DFT results

[PBEsol] hexagonal ZrTi₅ (space group #189): unit cell volume (6 atoms) = 106.2 Å³, volume per atom = 17.70 Å³